SevenNet-l3i5 (machine-learned potential) run on PtRh₂Ru (space group I4̄m2, tetragonal) finished: cell volume V = 116.5 Å³, number of atoms in the cell = 8
GFN1-xTB (tight binding) run on Rh finished: cell volume V = 56.93 Å³, number of atoms in the cell = 4, volume per atom = 14.23 Å³
r2SCAN+SOC run on HgZnAg₂Pd₄ (space group P4/mmm, tetragonal) finished: cell volume V = 127.4 Å³, number of formula units Z = 1
PBEsol run on CrB4 (space group Pnnm) finished: cell volume V (10 atoms) = 72.12 Å³
r2SCAN run on Ni₃Sr₂ (space group P3̄m1, trigonal) finished: cell volume V = 124.8 Å³, number of atoms in the cell = 5
rev-vdW-DF2 run on MnMgSi (space group P4/nmm, tetragonal) finished: cell volume V = 91.56 Å³, number of formula units Z = 2, volume per atom = 15.26 Å³
PBEsol run on Nb2MoNi (space group P4/mmm) finished: cell volume V = 60.84 Å³, number of formula units Z = 1, volume per atom = 15.21 Å³
PBEsol run on Al₃PdZr₂ (space group R3̄m, rhombohedral) finished: cell volume V (hexagonal axes) = 306.4 Å³, number of formula units Z = 3, volume per atom = 17.02 Å³
r2SCAN+rVV10 run on WNiCu₂S₅ (space group Cmcm, orthorhombic) finished: cell volume V = 607.3 Å³, number of formula units Z = 4
rev-vdW-DF2 run on IrMnMoGe (space group F4̄3m, cubic) (remark: doubtful) finished: cell volume V (Z = 4) = 223.6 Å³
r2SCAN+SOC run on La6Zn3Cd (space group Amm2) finished: cell volume V = 590.3 Å³, number of formula units Z = 2
PW91 run on Pt finished: cell volume V = 63.07 Å³, number of atoms in the cell = 4
MACE-MPA-0 (machine-learned potential) run on RbK₃SeTe₄ (space group Imm2, orthorhombic) finished: cell volume V (Z = 4) = 1634 Å³
r2SCAN+U run on OsSnCrO₆ (space group P4₂nm, tetragonal) finished: cell volume V (18 atoms) = 196.9 Å³
r2SCAN run on CuNa₂F₄ (space group I4/mmm, tetragonal) finished: cell volume V (Z = 2) = 173.2 Å³
HSE06 run on WZnSrBaO₆ (space group F4̄3m, cubic) finished: cell volume V (Z = 4) = 519.2 Å³, volume per atom = 12.98 Å³
PBEsol run on WCrTa₂N₂ (space group P2₁/m, monoclinic) finished: cell volume V = 139.2 Å³, number of formula units Z = 2
GAM run on Hg₃TeSe₂ (space group Cmc2₁, orthorhombic) finished: cell volume V (Z = 4) = 840.7 Å³, volume per atom = 35.03 Å³
SevenNet-l3i5 (machine-learned potential) run on In3Te (space group P4/mmm) finished: cell volume V = 117.1 Å³, number of atoms in the cell = 4
MACE-MPA-0 (machine-learned potential) run on HgSr₂O₃ (space group R3̄m, rhombohedral) finished: cell volume V (hexagonal axes) = 354.3 Å³, number of atoms in the cell = 18
LDA run on V₂N (space group P4₂/mnm, tetragonal) finished: cell volume V (Z = 2) = 60.95 Å³
MS2 run on cubic GeSe finished: cell volume V (8 atoms) = 172.9 Å³
r2SCAN+rVV10 run on Sc(SeH)Se (space group Pmn21) finished: cell volume V (Z = 2) = 168.4 Å³
MACE-MPA-0 (machine-learned potential) run on BaKNiF6 (space group P312) finished: cell volume V = 168.1 Å³, number of formula units Z = 1